Calculated properties

Q: What does LDA give for HfSe₂ [P6₃/mmc] (remark: doubtful: it includes the strain energy of another functional's geometry)?
A: The energy relative to the octahedral (1T) structure is 171.8 meV/atom.